hybrid DFT (HSE06) run on CaTi2O4 (Pmmn) finished: computed direct band gap = 2.21 eV
hybrid DFT (HSE06) run on Ca2CoIrO6 (#14) finished: computed direct band gap = 1.53 eV
r2SCAN+rVV10 run on CaAg2S2 (#92) finished: computed direct band gap = 1.93 eV
hybrid DFT (HSE06) run on SmBiNi2O6 (#146) (remark: 4f levels left out) finished: computed direct band gap = 2.19 eV, computed band gap with SOC = 2.01 eV
GW (G0W0@r2SCAN) run on Ba2ZnWO6 (Fm-3m) finished: computed direct band gap = 4.87 eV, Z factor at the valence band edge = 0.75, quasiparticle weight at the conduction band minimum = 0.80, computed band gap with SOC = 4.78 eV, computed smallest direct gap including spin–orbit coupling (SOC) = 4.84 eV
hybrid DFT (HSE06) run on KNiPaTe3 (P21/m) finished: computed direct band gap = 0.86 eV
r2SCAN+rVV10 run on CdH2SBr2 (#36) finished: computed direct band gap = 3.47 eV
r2SCAN+rVV10 run on TaOBr2 (#12) finished: computed direct band gap = 1.33 eV, computed band gap with SOC = 1.11 eV